Calculated properties

| Crystal | Space group | Case | Method | Remark | Result |
|---|---|---|---|---|---|
| TaS2 | P21/m | - | rev-vdW-DF2 | - | theoretical band-gap energy 0.00 eV |
| Ag2ScInO4 | #164 | - | r2SCAN | - | In 5p orbital occupancy per atom 0.7; In 5p-band center vs. VBM (occupied states) -3.84 eV; O 2p orbital occupancy per atom 5.0; O 2p-band center vs. VBM (occupied states) -3.02 eV |
| CsLaP4O12 | #4 | - | r2SCAN | signs depend on the cell's orientation | ionic contribution to the electro-optic coefficient r43 1.68 pm/V; ionic contribution to the electro-optic coefficient r32 0.91 pm/V; ionic contribution to the electro-optic coefficient r12 -0.32 pm/V; ionic contribution to the electro-optic coefficient r41 0.29 pm/V; ionic contribution to the electro-optic coefficient r22 0.02 pm/V; ionic contribution to the electro-optic coefficient r63 0.13 pm/V |
| Hf2MoSi6 | C222 | - | PBEsol | - | lowest q = 0 optical phonon frequency ν_opt (minus sign if imaginary) 97.98 cm⁻¹; electron-phonon coupling parameter 0.244; electron mean free path λ (300 K) 13.89 nm |
| BaZr0.5Ti0.5O3/LaSc0.75Lu0.25O3 on BaSnO3(001) | - | - | a dielectric-dependent hybrid + spin-orbit coupling | - | theoretical band gap E_g of BaZr0.5Ti0.5O3 4.028 eV; theoretical band gap E_g of LaSc0.75Lu0.25O3 5.999 eV |
| Hf3NiCu2 | #65 | - | r2SCAN | - | 400–700 nm absorption cross section per volume of a sphere in water in the small-particle limit 20 μm²/μm³; 700–1350 nm absorption cross section per volume of a sphere in water in the small-particle limit 6.4 μm²/μm³ |
| lithium metagermanate (Li2GeO3) | #36 | missing Li atom | r2SCAN with HSE06 band edges | further charges may be stable | ZPL position for electron capture by a center of charge 0 3.51 eV; reorganisation energy λ for electron capture by a centre of charge 0 1.13 eV; ⟨ħω⟩ (e⁻ capture, initial q = 0) 71 meV; lower limit on the Huang–Rhys factor for electron capture by a center of charge 0 15.8; classical electron capture barrier for charge state 0 1.26 eV; PL peak position for radiative electron capture by the 0 charge state 2.39 eV |
| manganese(II) chromate (MnCrO4) | #63 | (011)-oriented surface, outermost layer 4 O, subsurface Cr, from the bulk band edges | HSE06 | - | surface electron affinity (EA) 5.62 eV |
| Ni2Pd3Cu3 | #71 | - | r2SCAN | - | NN Ni–Cu separation 2.52 angstrom; NN Ni–Pd separation 2.52 angstrom; NN Pd–Cu separation 2.60 angstrom |
| Pd3Te2(021) on a Li2PdO2(001) substrate | - | - | r2SCAN+rVV10 with HSE06 band edges | this method failed a lab check: a barrier's change between two metals on one substrate | electron Schottky barrier 1.65 eV; hole Schottky barrier 1.60 eV |
| LiSrN | #131 | absolute temperature 300 K | r2SCAN | - | lattice component of thermal conductivity (κ_l) 12 W m⁻¹ K⁻¹; isotopically pure κ_ph 12 W m⁻¹ K⁻¹; phonon thermal conductivity for a grain size of 100 nm 8.6 W m⁻¹ K⁻¹; lattice thermal diffusivity 6.3 mm²/s; heat capacity at constant volume (C_v) 1.91 MJ/(m³ K); heat-capacity-weighted relative anharmonic linewidth (% of phonon frequency) 1.8 |
| LiEu2(CN2)Br3 (100) surface | #227 | outermost layer a half layer of Br, subsurface Br | r2SCAN | - | lowest empty surface level below the bottom of the conduction band 0.17 eV; tensile surface stress τ averaged over in-plane directions 0.3 N/m |
| Cs3Pb2NpSe6 | #12 | - | r2SCAN+rVV10 | - | NN Np–Se separation 2.81 angstrom; NN Pb–Se separation 3.04 angstrom; NN Cs–Se separation 3.53 angstrom |
| Sr5LaMg6 | #71 | - | r2SCAN | - | width of the hyperbolic region 0.00 eV; mean ε2 over 800–2500 nm (interband only, no Drude term) 27 |
| Ir4Sb9As3 (02-21) surface | #146 | - | r2SCAN | may be polar | γ_surf 1.04 J m-2 |
| Na3BiPu2S6 | #12 | - | r2SCAN | - | average volume per atom 23.9 Å^3/atom |
| barium perchlorate (Ba(ClO4)2) | #70 | - | r2SCAN | - | static k value 7.8 |
| NaYVWO6 | P21 | - | r2SCAN+U | - | net magnetization 0.00 μB/atom |
| Zn3BeTe4 | #121 | Te self-interstitial | r2SCAN+rVV10 with HSE06 band edges | further charges may be stable | zero-phonon line (ZPL) for hole capture at q = -2 2.27 eV; Franck-Condon shift d_FC for capture of a hole by a center of charge -2 0.85 eV; average phonon energy for hole capture in charge state -2 12 meV; Huang–Rhys factor (lower bound) for hole capture in the -2 charge state 70.9; ΔE_b (classical, nonradiative hole capture, q = -2) 0.59 eV; peak photon energy emitted if hole capture by the -2 charge state is radiative 1.41 eV |
| YGa5Al | #123 | - | r2SCAN | - | elastic constant C11 102 GPa; elastic constant C12 37.3 GPa; elastic constant C13 57.6 GPa; elastic constant C33 106 GPa; elastic constant C44 34.6 GPa; elastic constant C66 14.8 GPa |
| MgHg2 | #139 | - | r2SCAN | - | V_zz(Mg) -1.37 ×10²¹ V/m²; quadrupole asymmetry parameter for magnesium 0.00; absolute value of the nuclear quadrupole coupling constant of magnesium 6.57 MHz; highest NQR transition frequency for Mg 1.97 MHz |
| MoWPt2 | #12 | - | PBEsol | - | average volume per atom 15.0 Å^3/atom |
| Ag2IF·H2O | #4 | - | r2SCAN+rVV10 | - | formation enthalpy -0.90 eV atom⁻¹ |
| Y2PdGe (100) surface | #11 | thickness t = 10.8 Å | HSEsol | - | electron work function 3.13 eV |